{"formula": "defect chalcopyrite HgGa2Te4", "sg": "I-4", "xc": "r²SCAN+rVV10", "phonon free energy Fph(50 K) [meV/atom]": 20, "phonon free energy Fph(100 K) [meV/atom]": 12, "phonon free energy Fph(200 K) [meV/atom]": -17, "phonon free energy Fph(298 K) [meV/atom]": -58, "phonon free energy Fph(600 K) [meV/atom]": -227, "phonon free energy Fph(1000 K) [meV/atom]": -511}
{"formula": "amorphous Al–P–Si–O (18.9 at.% Al, 8.4 at.% P, 7.7 at.% Si and 64.9 at.% O)", "xc": "r²SCAN+rVV10", "remark": "a learned potential made the glass", "gravimetric density [g/cm^3]": 2.536, "elastic modulus [GPa]": 82.832, "mean coordination of the cations": 4.146, "average bond length [angstrom]": 1.687, "energy of formation ΔEf [eV atom⁻¹]": -2.928}
{"formula": "Rb3Al2(PO4)3", "sg": "Cmc21, No. 36", "xc": "r²SCAN", "electron Fröhlich parameter αe": 3.89, "electron-polaron binding energy Eb [meV]": 169, "conduction-band polaron mass [m0]": 1.3, "mean LO phonon frequency ωLO [meV]": 41}
{"formula": "Tb2Mn12P7", "sg": "P-6, No. 174", "xc": "r²SCAN", "C11 [GPa]": 193, "C12 [GPa]": 35.0, "C13 [GPa]": 44.7, "C33 [GPa]": 167, "C44 [GPa]": 83.6}
{"formula": "ScHfZrIn", "sg": "P4/nmm, No. 129", "xc": "r²SCAN", "bulk resistivity times mean free path along the axis where the product is largest [×10⁻¹⁶ Ω m²]": 29.2}
{"formula": "La3IrIn3Ge2", "sg": "P-62m, No. 189", "xc": "r²SCAN", "elastic shear modulus [GPa]": 49.3, "Young's modulus E [GPa]": 122, "Poisson's ratio": 0.24, "volumetric mass density [g/cm^3]": 8.24, "incompressibility K [GPa]": 78.5, "universal anisotropy index (5G_V/GR + KV/KR − 6)": 0.25}
{"formula": "Sc5Ni", "sg": "C2/m", "xc": "r²SCAN", "ΔEf [eV atom⁻¹]": -0.13}
{"formula": "RbK2PdF6", "sg": "P21/c, No. 14", "xc": "r²SCAN", "electron density-of-states effective mass [m0]": 8.8, "NC (300 K) [cm^-3]": 6.5e+20, "energy of the next same-spin conduction band above the lowest conduction band [eV]": 0.00, "separation between the spin-up and spin-down conduction band minima [eV]": 0.54, "effective mass of holes [m0]": 14, "hole density-of-states effective mass [m0]": 14}